Q: What does r²SCAN+U give for Ag1 Ce1 Cl6 (P21/c)?
A: The largest altermagnetic splitting is 0.08 eV, the mean altermagnetic splitting is 0.014 eV and the lead of the best altermagnetic order over the best other is 1.1 meV per magnetic atom.

Task: estimate the r²SCAN with HSE06 band edges result for a Mn atom occupying a Mg lattice site in Ag1 Ga1 Mg2 S4 (I-42m).
Answer: zero phonon line (electron capture at charge +1) 2.80 eV, relaxation energy (electron capture at charge +1) 0.24 eV, mean phonon energy (electron capture at charge +1) 37 meV and emission peak if radiative (electron capture at charge +1) 2.56 eV

Q: What does r²SCAN+U give for F4 Na1 Ni1 (P21/c)?
A: The other spins edge below the valence band top is 0.35 eV and the other spins edge above the conduction band bottom is 1.38 eV.

Task: estimate the r²SCAN+rVV10 result for Cl3 Pm2 (C2/m) (remark: 4f levels left out).
Answer: calculated band gap 0.62 eV